First-principles data

1. Ir1 La2 Te1 [R3m, rhombohedral]: r2SCAN+rVV10 unit cell volume (hexagonal axes) 362.0 Å³, number of formula units Z 3
2. delafossite LaCuO2 [R-3m, rhombohedral]: optPBE-vdW unit cell volume (hexagonal axes, Z = 3) 222.2 Å³, volume per atom 18.52 Å³
3. Br1 Cl2 Fe1 [C2/c, monoclinic]: r2SCAN+U+rVV10 unit cell volume (Z = 4) 362.1 Å³, volume per atom 22.63 Å³
4. ordered La2S0.5Se2.5 [Immm, orthorhombic]: PBEsol unit cell volume (20 atoms) 605.8 Å³
5. AuCu3-type UIn3: r2SCAN unit cell volume 99.27 Å³, number of formula units Z 1
6. Ag3CrF6 [R-3]: r2SCAN unit cell volume (hexagonal axes, 60 atoms) 826.8 Å³, volume per atom 13.78 Å³
7. C1 Li1 N1 [Pmmn, orthorhombic]: r2SCAN cell volume V (Z = 2) 70.04 Å³
8. Ni2 O5 Sr2 [P4/mmm, tetragonal]: SevenNet-l3i5 (machine-learned potential) unit cell volume 115.1 Å³, number of atoms in the cell 9
9. ordered In0.8Al0.2As [R3m, rhombohedral]: PET-OMAD-S (machine-learned potential) conventional cell volume (hexagonal axes, 30 atoms) 814.5 Å³
10. C1 Pb3 [P3m1, trigonal]: HSE06 unit-cell volume (12 atoms) 319.2 Å³
11. Al2 As1 B2 P3 [Pm, monoclinic]: HSE06 cell volume V (Z = 1) 129.4 Å³
12. Al1 Co3 [Fm-3m, cubic]: EAM (force field) cell volume 173.0 Å³, number of atoms in the cell 16
13. As3 Se2 Te1 [P-3m1, trigonal]: rev-vdW-DF2 unit cell volume 291.0 Å³, number of formula units Z 2
14. Hf3GeN2 [P63/mmc]: SOGGA11 unit cell volume (Z = 2) 169.6 Å³
15. anatase-type ZrO2 [I41/amd, tetragonal]: PBE unit-cell volume (Z = 4) 175.9 Å³
16. BaPbTi2O6 [P4/mmm]: MACE-MPA-0 (machine-learned potential) conventional cell volume 128.5 Å³, number of formula units Z 1, volume per atom 12.85 Å³